Within r2SCAN + SOC, hole carriers in Sr2ZnO3 (strontium zinc oxide) (space group No. 62) is found to have a thermoelectric power at 300 K and a carrier density of 1e+18 cm⁻³ of 679 uV/K, a thermoelectric power at 300 K and a carrier density of 1e+19 cm⁻³ of 481 uV/K, a thermoelectric power at 300 K and a carrier density of 1e+20 cm⁻³ of 286 uV/K and a thermoelectric power at 300 K and a carrier density of 1e+21 cm⁻³ of 110 uV/K.